First-principles data

## TlHgAt (P4/nmm, No. 129)
r2SCAN shifted to the HSE06 gap+SOC results
theoretical blueshift of the absorption onset from the bandgap: 0.81 eV
photon energy hν at the 10 per micron onset of direct absorption: 1.57 eV
coefficient of direct absorption for 589 nm light: 46 per μm
limiting efficiency of a 0.5-micrometre-thick solar cell based on the direct absorption spectrum: 7.7 %